1. Ba₂Ag in No. 139: LDA average volume per atom 38 Å³/atom